- rhombohedral Mn3CoGe4 [No. 146]: r2SCAN unit cell volume (hexagonal axes) 324.5 Å³, number of formula units Z 3
- RuZrTiN3 [P3m1]: PET-OMat-S (machine-learned potential) unit cell volume 63.00 Å³, number of atoms in the cell 6, volume per atom 10.50 Å³
- ZrRh [Cmcm]: r2SCAN unit cell volume (8 atoms) 144.1 Å³
- orthorhombic TaNiPd [No. 63]: r2SCAN unit cell volume (12 atoms) 169.6 Å³, volume per atom 14.13 Å³
- trigonal HfTaMoC3 [No. 156]: r2SCAN unit cell volume (Z = 1) 67.55 Å³
- triclinic GeV3OS4 [No. 2]: r²SCAN+rVV10 unit cell volume 1191 Å³, number of atoms in the cell 72, volume per atom 16.54 Å³
- rhombohedral BaPbTi2O6 [No. 160]: PBEsol unit cell volume (hexagonal axes, 30 atoms) 374.7 Å³
- trigonal TiSn2S5Se [No. 156]: r²SCAN+D3(BJ) unit cell volume (Z = 1) 200.7 Å³
- trigonal KLiHgS2 [No. 156]: r²SCAN+rVV10 unit cell volume 115.2 Å³, number of formula units Z 1, volume per atom 23.05 Å³
- cubic MgRuAl2 [No. 225]: r2SCAN unit cell volume (Z = 4) 235.8 Å³, volume per atom 14.74 Å³
- trigonal Rb6OSe2 [No. 164]: HSE06 unit cell volume (Z = 1) 302.5 Å³
- tetragonal BaMg4Si3 [No. 123]: r2SCAN unit cell volume (8 atoms) 182.6 Å³
- orthorhombic Mg2CdZnS4 [No. 31]: r²SCAN+rVV10 unit cell volume 356.3 Å³, number of atoms in the cell 16, volume per atom 22.27 Å³
- rhombohedral BaB2GeO6 [No. 148]: PBEsol unit cell volume (hexagonal axes) 350.4 Å³, number of atoms in the cell 30
- monoclinic HfPtPd2Ge2 [No. 10]: PET-OMAD-S (machine-learned potential) unit cell volume 190.5 Å³, number of atoms in the cell 12
- tetragonal LuNi4As2 [No. 136]: PBEsol unit cell volume 186.7 Å³, number of atoms in the cell 14
- trigonal Te [No. 152]: PBE+D3(BJ) unit cell volume (3 atoms) 95.29 Å³
- orthorhombic Mn2IrCo2CuAl2 [No. 23]: PBEsol unit cell volume 386.9 Å³, number of formula units Z 4
- trigonal Hg2GaAlO4 [No. 164]: PBE unit cell volume 104.2 Å³, number of formula units Z 1, volume per atom 13.03 Å³
- monoclinic Ga4B2N3As3 [No. 8]: r2SCAN unit cell volume 357.0 Å³, number of formula units Z 2
- LiIn3P2S2 [P-4m2]: r2SCAN unit cell volume (8 atoms) 194.2 Å³
- tetragonal Al2AsP [No. 115]: PET-OMAD-S (machine-learned potential) unit cell volume 86.51 Å³, number of atoms in the cell 4
- tetragonal LiThRhGe2 [No. 119]: r2SCAN unit cell volume 182.6 Å³, number of atoms in the cell 10, volume per atom 18.26 Å³
- orthorhombic PbSiGe6 [No. 38]: GFN1-xTB (tight binding) unit cell volume 416.7 Å³, number of formula units Z 2